Computed values

compound, space group, case, method, remark, result
Tl(10-11) (P63/mmc)/Na4OI2(001) (I4/mmm), -, -, r²SCAN+rVV10, -, minimum atom–atom distance between film and substrate 3.71 Å; interface dipole 0.415 eV
monoclinic SrPdAl11, #12, -, r2SCAN, "metallic, and in good metals electrons carry most of the heat", bulk-to-shear modulus ratio 2.06; longitudinal wave speed c_L 6.13 km s⁻¹; speed of sound (transverse waves) 3.33 km s⁻¹; average sound speed v_avg 3.71 km s⁻¹; characteristic Debye temperature Θ 425 K; minimum lattice contribution to the thermal conductivity 1.0 W/(m K)
RhPt3Cu2, P4/mmm, -, r2SCAN, -, density of states at the Fermi level with spin-orbit coupling 0.89 per eV per atom; atomization energy per atom with SOC 4.85 eV per atom
Fr3AuPo, P63/m, -, r²SCAN+rVV10, -, average Bader volume of Fr 48.4 Å^3; average Bader volume of Au 38.1 Å^3; average Bader volume of Po 65.4 Å^3
orthorhombic VClBr3, #31, -, mBEEF, doubtful: it includes the strain energy of another functional's geometry, ΔE_f -1.10 eV per atom
A15 Mo3Ge, -, -, "r²SCAN, quasi-harmonic to first order", -, "mean linear thermal expansion coefficient at 300 K from r2SCAN 6.4 10⁻⁶/K; mean linear CTE (300–1000 K, r2SCAN) 6.8 10⁻⁶/K; thermodynamic Gruneisen parameter γ_th at T = 300 K from the r2SCAN meta-GGA 1.86; α_V B_T (300 K, r²SCAN) 4.81 MPa/K"
CeGdCu2O2S2, P4mm, -, r2SCAN, -, electron effective mass m* 1.30 mₑ
Mn2CoSi3, P21, -, r2SCAN, -, ΔE_f -0.37 eV per atom
orthorhombic RuRh5Al6, #71, -, r2SCAN, -, absorption cross section per unit volume of a small sphere in water from 400 to 700 nm 16 μm²/μm³; absorption cross section per unit volume of a small sphere in water from 700 to 1350 nm 6.1 μm²/μm³
monoclinic Rb2Gd4Cu4S9, #12, -, r2SCAN, -, average Bader volume of Rb 25.5 Å^3; average Bader volume of Gd 16.4 Å^3; average Bader volume of Cu 14.0 Å^3; average Bader volume of S 27.6 Å^3
PbCu2MnCl6, R-3, -, r²SCAN+U, -, convex hull distance ΔE_hull 50 meV/atom; density 4.12 g cm⁻³; formation energy with SOC -1.063 eV per atom
brannerite-type zinc metavanadate, #12, O_i, r²SCAN with HSE06 band edges, -, unpaired electron number in the q = +4 state 0.00; unpaired electron number in the q = +3 state 1; unpaired electron number in the q = +2 state 0.00; unpaired electron number in the q = +1 state 1; unpaired electron number in the q = 0 state 0.00; unpaired electron number in the q = -2 state 0.00
hexagonal AgCuGa2O4, #187, -, r2SCAN, -, shear modulus of elasticity 54.3 GPa; Young modulus 147 GPa; Poisson's coefficient ν 0.35; density 6.81 g cm⁻³; bulk modulus under hydrostatic loading 161 GPa; universal elastic anisotropy (A_U) 5.0
CuBTeSe, Cc, -, r2SCAN, -, ΔE_f -0.02 eV per atom
BaGaN, Pmma, -, r²SCAN+rVV10, -, Ga quadrupolar coupling constant C_Q (absolute value) 61.6 MHz; frequency of the uppermost Ga NQR line 31.0 MHz; main component V_zz of the EFG tensor at N -4.40 ×10²¹ V/m²; (V_xx − V_yy)/V_zz at the N site 0.71; N quadrupolar coupling constant C_Q (absolute value) 2.18 MHz; frequency of the uppermost N NQR line 2.02 MHz
Mg2Ir5CoB2, P4/mbm, "neutral Co vacancy, 40-atom cell, from the pure elements", PBEsol, -, E_f 1.46 eV
CaRhIr2Al4, R-3m, -, r2SCAN, -, absorption cross section per unit volume of a small sphere in water from 400 to 700 nm 19 μm²/μm³; absorption cross section per unit volume of a small sphere in water from 700 to 1350 nm 5.0 μm²/μm³
TaMn3Rh4, P4/mmm, -, r2SCAN, -, mean atomic volume 14.6 Å3/atom
K3Pb2CeSe6, C2/m, -, r²SCAN+rVV10, -, real part ε_1 of the complex permittivity for 633 nm light 4.8; imaginary part of the dielectric constant at a wavelength of 633 nm 4.7
cubic Mn3ZnC, #221, (110) in-plane biaxial strain of -2.4%, MS-B86bl, -, mean atomic volume 11.9 Å3/atom
hexagonal DyZnTl, #194, -, r2SCAN, -, reflection dip wavelength λ_dip 520 nm; R_min at the reflectivity dip 45 %
monoclinic PbTe5O11, #15, -, r²SCAN shifted to the HSE06 gap, -, n_b(589 nm) 2.15; refractive index at 589 nm in a direction 21° from the a axis 2.18; RI at 589 nm (13° from the c axis) 2.27
trigonal Rb2AgRhBr6, #164, -, r²SCAN+rVV10, -, convex hull distance ΔE_hull 19 meV/atom; atomisation energy per atom 3.07 eV per atom; density 4.67 g cm⁻³
hexagonal La2Pd3Sb, #194, -, r2SCAN, -, main component V_zz of the EFG tensor at La -0.96 ×10²¹ V/m²; (V_xx − V_yy)/V_zz at the La site 0.00; La quadrupolar coupling constant C_Q (absolute value) 4.78 MHz; frequency of the uppermost La NQR line 1.03 MHz; main component V_zz of the EFG tensor at Sb -5.00 ×10²¹ V/m²; (V_xx − V_yy)/V_zz at the Sb site 0.00
K3Ca2RhO6, C2/m, -, r2SCAN, -, ΔE_f -1.93 eV per atom
(001)-oriented orthorhombic CrCoP surface, #62, "top layer Cr, then P", r2SCAN, -, vacuum work function 4.23 eV
monoclinic RbLiPbS2, #12, -, r²SCAN+rVV10, -, Li quadrupolar coupling constant C_Q (absolute value) 0.054 MHz; frequency of the uppermost Li NQR line 0.028 MHz; main component V_zz of the EFG tensor at Pb -30.7 ×10²¹ V/m²; (V_xx − V_yy)/V_zz at the Pb site 0.17
orthorhombic AgTaS3, #63, electron carriers, HSE06 + spin-orbit coupling, -, peak τ-scaled power factor σS²/τ at 300 K under the constraint abs(S) ≥ 100 μV K⁻¹ 2.8 ×10¹⁰ W/(m K² s); peak τ-scaled power factor σS²/τ at 600 K under the constraint abs(S) ≥ 100 μV K⁻¹ 8.0 ×10¹⁰ W/(m K² s); peak τ-scaled power factor σS²/τ at 900 K under the constraint abs(S) ≥ 100 μV K⁻¹ 19 ×10¹⁰ W/(m K² s)
orthorhombic ScZr2P, #63, -, r2SCAN, -, mean atomic volume 20.2 Å3/atom
Ti2TaPd, P4/mmm, -, r2SCAN, -, optical reflectivity R at 450 nm 48 %; optical reflectivity R at 550 nm 57 %; optical reflectivity R at 633 nm 63 %; optical reflectivity R at 650 nm 64 %
monolayer GeSe on Nb(110), -, -, r²SCAN+rVV10, the sheet didn't stay whole, unrelaxed W_sep 4.19 J m⁻²; interfacial spacing 2.03 Å; WF of the contact 4.71 eV; E_vac(with sheet) − E_vac(without sheet) 0.0397 eV
orthorhombic Sr2NiAgSn4, #38, -, r2SCAN, -, average Bader volume of Sr 20.5 Å^3; average Bader volume of Ni 18.2 Å^3; average Bader volume of Ag 25.1 Å^3; average Bader volume of Sn 31.1 Å^3